Zr6Ti2Re (C2/m), (110) surface
functional: r²SCAN
WF: 3.38 eV

Ca2Se4Si (Pnma), vacant calcium site, growth environment most conducive to this defect, lattice site 4c (0.23, 0.25, 0.48)
functional: r2SCAN+rVV10 with HSE06 band edges
formation energy (EF = Eg/2): 0.76 eV

C16H10AgClN2O4 (Pc)
functional: r2SCAN+rVV10
volume per atom: 10.1 Å3/atom

CrTa2Ti (P4/mmm)
functional: WC
average DOS within approximately ±0.2 eV of the Fermi level: 1.526 states/eV per atom
mean Fermi speed: 3.426 10⁵ m/s

BNaO8S2 (P2/c), small electron polaron
functional: r²SCAN
migration barrier: 2.03 eV

alpha-cristobalite BeF2
functional: r²SCAN
Pugh's ductility index (B/G): 0.40
longitudinal speed of sound: 4.25 km/s
shear-wave speed cs: 3.23 km/s
average elastic wave velocity vm: 3.46 km/s
characteristic Debye temperature Θ: 455 K
minimum lattice thermal conductivity: 1.2 W/(m K)
experiment: BeF2 (amorphous): Debye temperature 390 K (low-temperature limit)

Ba2BiO6Ru (Fm-3m)
functional: r²SCAN
energy above the convex hull: 0.0 meV/atom
cohesive energy per atom: 5.01 eV per atom
calculated density: 7.40 g/cc
spin-orbit-corrected formation energy per atom: -1.991 eV per atom

LaSbSrTe (R3m)
functional: r2SCAN+rVV10
Pugh's ductility index (B/G): 1.63
longitudinal speed of sound: 3.82 km/s
shear-wave speed cs: 2.22 km/s
average elastic wave velocity vm: 2.47 km/s
characteristic Debye temperature Θ: 222 K
minimum lattice thermal conductivity: 0.42 W/(m K)

Sc2Se3 (P-1)
functional: r²SCAN
average QTAIM charge of Sc: 1.81 e
average QTAIM charge of Se: -1.20 e

Rb3SeTe3V (R3m), cell parameters taken from Rb3NbSeTe3
functional: r²SCAN
calculated direct gap Eg,dir: 0.982 eV

Fe2Ge2Sr (C2/m)
functional: r²SCAN
3d orbital population per Fe atom (occupied states): 6.7
occupied Fe 3d band centre relative to EF: -2.86 eV
4s orbital population per Ge atom (occupied states): 1.6
occupied Ge 4s band centre relative to EF: -8.88 eV
4p orbital population per Ge atom (occupied states): 3.5
occupied Ge 4p band centre relative to EF: -2.82 eV

Au5Pd6Zr (Cmmm)
functional: r²SCAN
formation energy from the elements: -0.38 eV per atom

AlGa7P8 (F-43m), substitutional chromium impurity at the gallium site, at (0, 0, 0), Wyckoff 4a
functional: r2SCAN with HSE06 band edges
emission linewidth at room temperature for hole capture by the -1 charge state: 0.20 eV

KLiSe (P4/nmm)
functional: r²SCAN
one-dimensional r.m.s. amplitude of vibration of potassium atoms at 0 K: 0.064 Å
one-dimensional r.m.s. amplitude of vibration of lithium atoms at 0 K: 0.093 Å
one-dimensional r.m.s. amplitude of vibration of selenium atoms at 0 K: 0.047 Å

NiTe2 (Pa-3)
functional: HSE06
largest magnitude of the magnetisation integrated over one Ni-centred atomic sphere: 1.25 μ_B

HfMoO4 (C2/m)
functional: r2SCAN+U
compression modulus: 230 GPa

Mg2AgAlS4 (Aem2)
functional: r²SCAN
remark: doubtful
hole eff. mass (directional harmonic avg.): 1.215 m₀

SrNiSi2O6 (C2/c), at 600 K
functional: r2SCAN+U
frequency ω at which the normalized cumulative κL of 100 nm grains reaches 50%: 101 cm^-1
frequency ω at which the normalized cumulative κL of 100 nm grains reaches 90%: 493 cm^-1

Cu1.25Au0.75O (Pn-3m), random alloy
functional: r²SCAN
volume per atom: 14.5 Å3/atom

beta-cristobalite O2Si (I-42d), +2% uniaxial strain parallel to [100]
functional: HSE06
calculated band gap: 7.47 eV
experiment: unstrained O2Si (phase not stated): band gap 9.0 eV (300 K)

FGaTe (Pm), substitutional silicon impurity at the gallium site, Wyckoff site 1b, x = 0.14, y = 0.5, z = 0.52
functional: r2SCAN+rVV10 with HSE06 band edges
remark: further charges may be stable
charge-state transition level (+/-) referenced to the VBM: 2.19 eV
charge-state transition level (+/-) under the CBM: 0.69 eV

C16H8F3I3N2 (Pc)
functional: r2SCAN+rVV10
5p orbital population per I atom (occupied states): 4.8
occupied I 5p band center relative to the valence band maximum: -1.74 eV
2p orbital population per F atom (occupied states): 5.1
occupied F 2p band center relative to the valence band maximum: -6.47 eV

PdSi on AlGaN2(10-10)
functional: r²SCAN
areal energy density of the interface: 1.49 J m-2

BiIn2GaS6 (P21/m), at 300 K
functional: r2SCAN+rVV10
lattice thermal conductivity (kL): 2.1 W/(m K)
lattice thermal conductivity without isotope scattering: 2.1 W/(m K)
phonon thermal conductivity κph in grains of size 100 nm: 1.5 W/(m K)
thermal diffusivity due to phonons: 1.3 mm²/s
isochoric heat capacity Cv: 1.63 MJ/(m³ K)
anharmonic linewidth/frequency (heat-capacity-weighted, %): 2.6